Computed values

| formula | space group | functional | result |
|---|---|---|---|
| Ba4As2Cl | R-3m | r2SCAN+rVV10 | n(Ba 5p) per atom summed over filled states 6.0; centroid of the occupied Ba 5p PDOS (E_F = 0) -14.26 eV; n(As 4s) per atom summed over filled states 1.8; centroid of the occupied As 4s PDOS (E_F = 0) -9.66 eV; n(As 4p) per atom summed over filled states 5.0; centroid of the occupied As 4p PDOS (E_F = 0) -1.74 eV |
| BiNbO4 | Pnna | r²SCAN | n(Bi 6s) per atom summed over filled states 1.7; occupied Bi 6s band centre relative to the VBM -7.82 eV; n(Bi 6p) per atom summed over filled states 1.3; occupied Bi 6p band centre relative to the VBM -3.37 eV; n(Nb 4d) per atom summed over filled states 2.5; occupied Nb 4d band centre relative to the VBM -3.50 eV |
| TiCuZn | P4/nmm | r²SCAN | n(Ti 3d) per atom summed over filled states 3.0; centroid of the occupied Ti 3d PDOS (E_F = 0) -1.47 eV; n(Cu 3d) per atom summed over filled states 9.7; centroid of the occupied Cu 3d PDOS (E_F = 0) -3.49 eV; n(Zn 3d) per atom summed over filled states 10; centroid of the occupied Zn 3d PDOS (E_F = 0) -7.69 eV |
| C6H14O9 | C2/c | r2SCAN+rVV10 | n(C 2p) per atom summed over filled states 2.7; occupied C 2p band centre relative to the VBM -4.20 eV; n(H 1s) per atom summed over filled states 0.5; occupied H 1s band centre relative to the VBM -4.97 eV; n(O 2p) per atom summed over filled states 4.4; occupied O 2p band centre relative to the VBM -3.68 eV |